Computed values

DFT (PBEsol) predicts that InBSb2 (#115) (+2% uniaxial strain along [100], other dimensions held) has a D(E) averaged from about 0.2 eV below to about 0.2 eV above E_F of 0.151 states/eV per atom, a ΔE vs. the undeformed cell of 2.601 meV atom⁻¹ and an applied uniaxial stress (σ > 0 for tension) of 1.654 GPa.
hybrid DFT (HSE06) predicts that the (11-20) face of HfZr2N (#166) (8.0 Å film) has a D(E) averaged from about 0.2 eV below to about 0.2 eV above E_F of 0.688 states/eV per atom.
DFT (PBEsol) gives the (100) face of HfNb2Ga2 (#127) (17.5 Å film) a D(E) averaged from about 0.2 eV below to about 0.2 eV above E_F of 0.867 states/eV per atom.
HSE06+D3(BJ) predicts that TaSn2S6 (#148) has a D(E) averaged from about 0.2 eV below to about 0.2 eV above E_F of 0.179 states/eV per atom.
DFT (PBEsol) gives HfTa3Cr4 (P4/mmm) a D(E) averaged from about 0.2 eV below to about 0.2 eV above E_F of 1.284 states/eV per atom.
DFT (PBEsol) gives CdSc2Zr (#123) (+1.5% biaxial strain in the (001) plane) a D(E) averaged from about 0.2 eV below to about 0.2 eV above E_F of 1.023 states/eV per atom, an avg. Fermi velocity v_F of 2.372 10⁵ m/s and a mean in-plane stress (negative in compression) of 1.127 GPa.
DFT (r2SCAN) predicts that Ni3CuAl4 (#10) has a D(E) averaged from about 0.2 eV below to about 0.2 eV above E_F of 0.312 states/eV per atom.
r2SCAN+rVV10 gives L10 titanium monoaluminide (+1.5% uniaxial strain along [110]) a D(E) averaged from about 0.2 eV below to about 0.2 eV above E_F of 0.811 states/eV per atom, an avg. Fermi velocity v_F of 4.027 10⁵ m/s, a ΔE vs. the undeformed cell of 1.553 meV atom⁻¹ and an applied uniaxial stress (σ > 0 for tension) of 2.203 GPa.
LDA (VWN) predicts that Au8In (#139) (-2.25% uniaxial strain along [110]) has a D(E) averaged from about 0.2 eV below to about 0.2 eV above E_F of 0.325 states/eV per atom.
DFT (r2SCAN) gives the (101) face of Mn2Co4Ga2C (#139) (8.4 Å film) a D(E) averaged from about 0.2 eV below to about 0.2 eV above E_F of 0.318 states/eV per atom, a spin polarisation near the Fermi level of 26.42 % and a maximum local spin moment of 3.472 Bohr magnetons.
DFT (PBEsol) gives Ti2Sn (#194) (remark: doubtful) a D(E) averaged from about 0.2 eV below to about 0.2 eV above E_F of 0.563 states/eV per atom.
optB86b-vdW gives MgZnInSn (P3m1) a D(E) averaged from about 0.2 eV below to about 0.2 eV above E_F of 0.414 states/eV per atom and an avg. Fermi velocity v_F of 8.803 10⁵ m/s.
DFT (PBEsol) gives MgPdAu6 (I4/mmm) (-0.8% biaxial strain in the (001) plane) a D(E) averaged from about 0.2 eV below to about 0.2 eV above E_F of 0.299 states/eV per atom and a mean in-plane stress (negative in compression) of -0.981 GPa.
DFT (PBEsol) gives CaAg2Ge2 (#139) a D(E) averaged from about 0.2 eV below to about 0.2 eV above E_F of 0.292 states/eV per atom.
hybrid DFT (HSE06) gives Y4Sb3Se (#25) a D(E) averaged from about 0.2 eV below to about 0.2 eV above E_F of 0.252 states/eV per atom.
DFT (r2SCAN) gives dihafnium silicide (#140) a D(E) averaged from about 0.2 eV below to about 0.2 eV above E_F of 0.363 states/eV per atom.